DFT results

Task: estimate the r2SCAN meta-GGA result for CaRuIrSi₂ in I-4m2.
Answer: reflectance (λ = 450 nm) 37 %, reflectance (λ = 550 nm) 49 %, reflectance (λ = 633 nm) 49 % and reflectance (λ = 650 nm) 49 %

Task: estimate the r2SCAN meta-GGA result for RuIr₆Zn in P4/mmm.
Answer: resistivity–mean free path product along the worst axis 14.0 ×10⁻¹⁶ Ω m²

Q: What does r2SCAN meta-GGA give for Sc₂TaNbO₈ in Pnc2 (+2.4% biaxial strain in (001), no Poisson relaxation)?
A: The mean nearest-neighbour distance is 1.986 Å, the smallest first-neighbour distance of niobium is 1.895 Å and the first-shell Nb bond distance (max.) is 2.192 Å.

Q: What does r2SCAN+rVV10 give for Ba₃O₂Cl₂ in C2/m?
A: The volume per atom is 29.9 Å³/atom.

Q: What does r2SCAN+U give for Bi₂₅FeO₃₉ in R3?
A: The nearest-neighbour bond length d(Fe–O) is 1.89 Å and the nearest-neighbour bond length d(Bi–O) is 2.06 Å.

Task: estimate the HSE06 hybrid DFT result for magnesium substituting for calcium in CaCu₃S₃ in R-3 (1 out of 4).
Answer: DOS within ~0.4 eV of E_F 0.463 states/eV per atom

Q: What does r2SCAN meta-GGA give for Sc₃Pd₂Si₄ in C2/m?
A: The reflectance (λ = 450 nm) is 46 %, the reflectance (λ = 550 nm) is 51 %, the reflectance (λ = 633 nm) is 52 % and the reflectance (λ = 650 nm) is 52 %.

Task: estimate the r2SCAN meta-GGA result for InNbF₆ in Fm-3m.
Answer: volume per atom 25.6 Å³/atom

Task: estimate the r2SCAN+rVV10 result for Rb₂BaZn₂Se₄ in C2/m.
Answer: b-axis electron effective mass 0.23 m₀, effective mass of electrons in the [10−1] direction 0.27 m₀ and electron effective mass in a direction tilted 21 degrees from the perpendicular to the ab plane 0.31 m₀

Task: estimate the r2SCAN meta-GGA result for LaPd₂Zn₂ in C2/m.
Answer: resistivity–mean free path product along the worst axis 19.0 ×10⁻¹⁶ Ω m²

Q: What does PBE0 give for ordered Hf₀.₅Zr₀.₅O₂ in Cmmm?
A: The static dielectric constant is 27.6.
In experiments on Hf0.5Zr0.5O2 (alloy, mixed orthorhombic/tetragonal), the static permittivity is 36 (298 K, 10 nm ALD film, oxygen-rich (10 s ozone dose), 1 kHz, zero bias, small-signal capacitance).

Q: What does r2SCAN meta-GGA give for Fe₃Co₃Pd₂ in P4mm (6 GPa)?
A: The DOS within ~0.2 eV of E_F is 0.449 states/eV per atom, the spin polarisation of the electronic states near the Fermi level is -44.92 % and the max. atomic spin moment m_s is 3.110 Bohr magnetons.

Task: estimate the r2SCAN+rVV10 with HSE06 band edges result for the sulfur vacancy in BiCuS₂ in Pnma (4c site (0.38, 0.25, 0.68), most favorable growth conditions for this defect) (remark: further charges may be stable).
Answer: formation energy in the 0 charge state with the Fermi level at the valence band maximum 1.48 eV

Q: What does r2SCAN meta-GGA give for LiNpO₂(PO₄) in P-1?
A: The E_above_hull is 0.0 meV atom⁻¹, the cohesive energy is 5.67 eV per atom, the calculated density is 5.12 g/cm3 and the formation enthalpy with spin-orbit coupling is -2.758 eV per atom.

Q: What does HSE06 hybrid DFT give for CsUCl₅ in C2/c?
A: The calculated minimum direct energy gap is 3.36 eV.

Q: What does r2SCAN meta-GGA give for Ag₂Zn₂Al in C2/c?
A: The resistivity–mean free path product along the worst axis is 11.8 ×10⁻¹⁶ Ω m².

Q: What does r2SCAN meta-GGA give for La₂MgCu₄Zn₃ in P-4m2?
A: The Im ε_inter at ħω = 0.5 eV is 142, the Im ε_inter at ħω = 0.75 eV is 67, the Im ε_inter at ħω = 1 eV is 35, the Im ε_inter at ħω = 1.25 eV is 22, the Im ε_inter at ħω = 1.5 eV is 13 and the Im ε_inter at ħω = 2 eV is 9.6.

Task: estimate the Boltzmann equation in PET-MAD, on a structure that the potential relaxed and DFT didn't result for ordered Ga₀.₇₅Al₁.₂₅O₃ in Cm (temperature: 300).
Answer: 4ph share of the total scattering rate of heat-carrying phonons at 300 K (phonon BTE with an ML potential) 2.8 %, MLIP-BTE mean free path Λ_50 at 50% thermal conductivity accumulation at 300 K 53.4 nm, κ_L along a at 300 K (MLIP, BTE) 11.85 W m-1 K-1, bb component of the lattice thermal conductivity tensor at 300 K (BTE with MLIP force constants) 28.37 W m-1 K-1 and c-axis lattice thermal conductivity at 300 K from the Boltzmann transport equation with a machine-learned potential 15.54 W m-1 K-1

Q: What does r2SCAN+rVV10 give for Ca₂PuTe₃ in Immm?
A: The Pu 6d PDOS per atom integrated over occupied states is 2.0, the Pu 5f PDOS per atom integrated over occupied states is 5.7, the normalized first moment of the occupied Pu 5f projected density of states about E_F is -0.68 eV, the Te 5s PDOS per atom integrated over occupied states is 1.7, the normalized first moment of the occupied Te 5s projected density of states about E_F is -12.01 eV and the Te 5p PDOS per atom integrated over occupied states is 5.0.

Task: estimate the PBEsol+U result for a (100) slab of η-UO₃ (5.2 Å thick film).
Answer: calculated energy gap 2.82 eV
As measured, bulk UO3 (phase not stated) has a band gap of 2.3 eV.

Task: estimate the r2SCAN+rVV10 result for Cu₂SiS₃(010) on a CdCN₂(01-12) substrate.
Answer: interface separation energy 1.11 J m-2, shortest interatomic distance across the interface 1.82 Å and interface dipole 1.56 eV

Task: estimate the r2SCAN-L result for Hf₂Cu₂Si₂AsP in P4mm.
Answer: volume per atom 15.5 Å³/atom

Task: estimate the r2SCAN+rVV10 result for FeHfNS₂ in R-3m.
Answer: calculated density 6.72 g/cm3, decomposition energy (negative if stable) 129 meV atom⁻¹ and cohesive energy 5.69 eV per atom

Task: estimate the r2SCAN meta-GGA result for Pd₆Cu₅S in Immm.
Answer: N(E_F) 0.35 per eV per atom